Calculated properties

We ran SevenNet-l3i5 (machine-learned potential) on Cs4HgP2 (No. 166) and found that its cell volume (hexagonal axes, Z = 3) is 1010 Å³ and its volume per atom is 48.07 Å³.